Simulation summary

## Ni2Sc (space group Fd-3m, no. 227)
r2SCAN results
unscreened intraband plasma energy: 3.44 eV
lowest plasmon energy ħω_pl: 9.73 eV
plasmonic quality factor −ε1/ε2 at 633 nm: 0.79
solar energy absorption of an opaque layer: 34 %
VLT (10 nm film): 23 %
interband ε2 averaged over 800–2500 nm: 57